Within r2SCAN+D3(BJ), sulfurous anhydride (#41) is found to have a formation energy of -1.10 eV/atom.
CuNiCl6 (#148) was studied in WC (remark: doubtful: it includes the strain energy of another functional's geometry), where its formation energy equals -0.40 eV/atom.
Within DFT-PBEsol, CuScMg2 (#99) is found to have a formation energy of -0.11 eV/atom.
Within r2SCAN+rVV10, titanium triselenide (#11) (remark: doubtful: it includes the strain energy of another functional's geometry) is found to have a formation energy of -0.97 eV/atom.
Within DFT (LDA), Ca2Au2Ag2SiGe3 (C2) (remark: doubtful: it includes the strain energy of another functional's geometry) is found to have a formation energy of -0.45 eV/atom.
Within DFT-PBEsol, HfSc2MgO6 (#148) is found to have a formation energy of -3.40 eV/atom.
Within DFT (r2SCAN), SnAu3Ca4 (#166) is found to have a formation energy of -0.81 eV/atom.
CrMoP2 (P-3m1) (3 + 3 superlattice) was studied in DFT (r2SCAN), where its formation energy equals -0.52 eV/atom.
CuIn17Sb6S36 (Pm) was studied in HSEsol, where its formation energy equals -0.52 eV/atom.
Within r2SCAN+U, PtCdCu2O4 (#65) is found to have a formation energy of -0.89 eV/atom.
Within DFT (r2SCAN), Zn3PdSc4 (#123) is found to have a formation energy of -0.54 eV/atom.
Within DFT (r2SCAN), Ta3TiC (#31) is found to have a formation energy of -0.36 eV/atom.